{"compound": "orthorhombic LaGaOSe2", "space_group": "Aem2", "method": "PBE0", "unit-cell volume (Z = 4) [Å³]": 433.2, "volume per atom [Å³]": 21.66}
{"compound": "tetragonal ordered BeTe0.5Se0.5", "space_group": "P-4m2", "method": "PET-MAD-S 1.6+D3(BJ) (machine-learned potential)", "unit-cell volume (4 atoms) [Å³]": 77.85, "volume per atom [Å³]": 19.46}
{"compound": "ThNiAg", "space_group": "Cmcm", "method": "r²SCAN", "unit-cell volume (12 atoms) [Å³]": 244.6, "volume per atom [Å³]": 20.38}
{"compound": "MoSnPb", "space_group": "Ima2", "method": "PBEsol", "unit-cell volume [Å³]": 255.0, "number of formula units Z": 4}
{"compound": "Y2Mg3Ni2", "space_group": "Cmmm", "method": "r²SCAN", "unit-cell volume (Z = 2) [Å³]": 301.4}
{"compound": "rhombohedral Ga4B3N7", "space_group": "R3m", "method": "PET-OMat-S (machine-learned potential)", "unit-cell volume (hexagonal axes, 42 atoms) [Å³]": 387.3}
{"compound": "trigonal ordered In0.5Ga0.5Sb", "space_group": "P3m1", "method": "WC", "unit-cell volume (4 atoms) [Å³]": 128.6}
{"compound": "rhombohedral ordered Cd0.75Zn0.25S0.75Se0.25", "space_group": "R3m", "method": "PBEsol+D3", "unit-cell volume (hexagonal axes, 24 atoms) [Å³]": 556.9}
{"compound": "monoclinic NiCu2", "space_group": "C2/m", "method": "PBE", "unit-cell volume [Å³]": 138.6, "number of atoms in the cell": 12}
{"compound": "tetragonal Ti2As", "space_group": "P4/nmm", "method": "LDA", "unit-cell volume (6 atoms) [Å³]": 90.25}
{"compound": "trigonal InAlPAs", "space_group": "P3m1", "method": "PBEsol", "unit-cell volume [Å³]": 96.24, "number of formula units Z": 1, "volume per atom [Å³]": 24.06}
{"compound": "orthorhombic Cr2AlB2", "space_group": "Cmmm", "method": "r²SCAN", "unit-cell volume [Å³]": 93.00, "number of formula units Z": 2}
{"compound": "Ni4CrSe8", "space_group": "F-43m", "method": "HSE06", "remark": "not the ground state; doubtful: the cells may be in different spin or electronic states, so their differences needn't come from the stated change", "unit-cell volume [Å³]": 1060, "number of formula units Z": 4}
{"compound": "orthorhombic MoB", "space_group": "Pnma", "method": "HSE06", "unit-cell volume [Å³]": 81.48, "number of formula units Z": 4}
{"compound": "tetragonal PrPaO4", "space_group": "I4_1/amd", "method": "r²SCAN", "unit-cell volume [Å³]": 331.7, "number of atoms in the cell": 24, "volume per atom [Å³]": 13.82}
{"compound": "MgNdPtGe2", "space_group": "I-4m2", "method": "r²SCAN", "unit-cell volume [Å³]": 194.8, "number of formula units Z": 2}
{"compound": "wurtzite ZnS", "space_group": "P63mc", "method": "r²SCAN", "unit-cell volume [Å³]": 78.41, "number of formula units Z": 2}
{"compound": "MgAuAs", "space_group": "P63mc", "method": "r²SCAN", "unit-cell volume [Å³]": 133.9, "number of formula units Z": 2}
{"compound": "rhombohedral Mg3CdGe8", "space_group": "R-3m", "method": "HSE06", "unit-cell volume (hexagonal axes) [Å³]": 771.7, "number of formula units Z": 3, "volume per atom [Å³]": 21.44}
{"compound": "Hf6In5", "space_group": "P63/mmc", "method": "PBE", "unit-cell volume (Z = 2) [Å³]": 500.9}
{"compound": "monoclinic ordered PBr0.5Cl3.5", "space_group": "Cm", "method": "r2SCAN+D4", "unit-cell volume [Å³]": 594.6, "number of atoms in the cell": 20}
{"compound": "monoclinic CuZn3O4", "space_group": "Cm", "method": "vdW-DF2", "unit-cell volume [Å³]": 208.9, "number of atoms in the cell": 16, "volume per atom [Å³]": 13.05}
{"compound": "monoclinic InGa5As3Sb3", "space_group": "Cm", "method": "PBEsol", "unit-cell volume [Å³]": 635.0, "number of formula units Z": 2}
{"compound": "triclinic C14H30CuN8O2S2", "space_group": "P-1", "method": "r2SCAN+rVV10", "unit-cell volume (Z = 1) [Å³]": 489.6, "volume per atom [Å³]": 8.590}
{"compound": "Tl2CsScF6", "space_group": "I4/m", "method": "PET-MAD-S 1.6+D3(BJ) (machine-learned potential)", "unit-cell volume [Å³]": 396.2, "number of atoms in the cell": 20}
{"compound": "cubic Hf3ZrN", "space_group": "Pm-3m", "method": "r²SCAN", "unit-cell volume (5 atoms) [Å³]": 91.78, "volume per atom [Å³]": 18.36}
{"compound": "MnFe5Ge3", "space_group": "P-31m", "method": "r²SCAN", "unit-cell volume (18 atoms) [Å³]": 226.3}
{"compound": "tetragonal V5Pt3", "space_group": "P-4m2", "method": "PET-MAD-S 1.6 (machine-learned potential)", "unit-cell volume (Z = 1) [Å³]": 111.8, "volume per atom [Å³]": 13.98}
{"compound": "tetragonal RbGaO2", "space_group": "I-42d", "method": "HSE06", "unit-cell volume [Å³]": 263.0, "number of atoms in the cell": 16}
{"compound": "tetragonal BaLaO2Cl", "space_group": "P4mm", "method": "PET-MAD-S 1.6+D3(BJ) (machine-learned potential)", "unit-cell volume [Å³]": 125.5, "number of atoms in the cell": 5}
{"compound": "cubic CaGeO3 perovskite", "method": "r²SCAN", "unit-cell volume [Å³]": 52.01, "number of atoms in the cell": 5, "volume per atom [Å³]": 10.40}
{"compound": "rhombohedral Mn2Co3Sb2", "space_group": "R3m", "method": "r²SCAN", "unit-cell volume (hexagonal axes) [Å³]": 303.9, "number of formula units Z": 3}